When TeO2Br2 (P4/mmm, No. 123) is calculated with r2SCAN+D3(BJ), the unit cell volume (5 atoms) is 119.1 Å³.

We ran r2SCAN on PdGaAl (R-3m) and found that its unit cell volume (hexagonal axes, 18 atoms) is 308.7 Å³.

We ran r2SCAN on Al3Sn2F17 (C2/m, No. 12) and found that its conventional cell volume is 508.2 Å³ and its number of atoms in the cell is 44.

When SrAlO3 (Pm-3m) is calculated with r2SCAN, the unit cell volume is 54.74 Å³ and the number of atoms in the cell is 5.

We ran vdW-DF-C09 on Li2AgIn (F-43m, No. 216) and found that its cell volume V (Z = 4) is 275.6 Å³.

We ran PBEsol on GeSi3O8 (C2/m, No. 12) and found that its volume of the unit cell is 199.7 Å³ and its number of formula units Z is 2.

When vanadium(III) oxychloride (VOCl) (Pmmn, No. 59) is calculated with r2SCAN+U, the unit-cell volume is 102.8 Å³ and the number of atoms in the cell is 6.

When TiNbGe2Si2 (F222, No. 22) is calculated with TPSS, the volume of the conventional unit cell is 362.4 Å³ and the number of formula units Z is 4.

When TiCoIrSn (I-4m2, No. 119) is calculated with r2SCAN+rVV10, the unit cell volume (8 atoms) is 117.1 Å³.

When CaF2-type cobalt disilicide is calculated with SevenNet-0 (machine-learned potential), the unit-cell volume (Z = 4) is 154.2 Å³.

When GaAlSeS (P3m1, No. 156) is calculated with r2SCAN+D3(BJ), the unit cell volume is 92.68 Å³ and the number of formula units Z is 1.

We ran r2SCAN on ZrTcO4 (I-4m2, No. 119) and found that its volume of the conventional unit cell (Z = 2) is 160.2 Å³.

When cubic barium titanate is calculated with CHGNet 0.3.0 (machine-learned potential), the unit-cell volume is 65.75 Å³ and the number of formula units Z is 1.

We ran PET-OMat-S (machine-learned potential) on KNaCu2Se2 (P-3m1, No. 164) and found that its cell volume V is 135.6 Å³, its number of formula units Z is 1 and its volume per atom is 22.60 Å³.

When Sr2Cr(BO3)2 (C2/m) is calculated with r2SCAN+rVV10, the cell volume (Z = 2) is 281.2 Å³ and the volume per atom is 12.78 Å³.

When GdAgHg22Cd8S32 (P-42m, No. 111) is calculated with r2SCAN+rVV10, the unit cell volume is 1635 Å³, the number of formula units Z is 1 and the volume per atom is 25.55 Å³.

When BaCd2O3 (Immm, No. 71) is calculated with r2SCAN, the unit cell volume (Z = 2) is 192.4 Å³.

We ran r2SCAN on NiIn2 (P-3m1) and found that its unit cell volume (3 atoms) is 57.62 Å³ and its volume per atom is 19.21 Å³.

We ran r2SCAN on KAgF4 (C2/m) and found that its unit cell volume (12 atoms) is 202.8 Å³.

We ran r2SCAN on IrNiSi (F-43m, No. 216) and found that its unit cell volume is 166.7 Å³ and its number of atoms in the cell is 12.

When NaLiBr2 (P4/mmm) is calculated with PBE, the volume of the conventional unit cell is 97.94 Å³ and the number of formula units Z is 1.

When LiPt (R-3m, No. 166) is calculated with r2SCAN, the conventional cell volume (hexagonal axes) is 81.66 Å³ and the number of atoms in the cell is 6.

We ran r2SCAN on Na2SiGeH6 (Pm, No. 6) and found that its unit-cell volume is 135.1 Å³ and its number of formula units Z is 1.

When RbMnSe2 (C2/c, No. 15) is calculated with PBEsol, the unit cell volume (16 atoms) is 458.8 Å³ and the volume per atom is 28.68 Å³.